First-principles data

Task: estimate the PBEsol, with HSE06's band energies result for Cd₄OS₃ (P-43m).
Answer: momentum relaxation time of holes 16 fs, hole mobility from full matrix elements, along the best axis 24 cm²/(V s), size of the Seebeck coefficient with 10¹⁸ holes per cm³, by that model 570 μV/K, holes' density-of-states mass on HSE06's bands 2.14 mₑ, weighted electron mobility, the mobility times the density-of-states mass to the power 3/2 42 cm²/(V s) and weighted hole mobility, the mobility times the density-of-states mass to the power 3/2 74 cm²/(V s)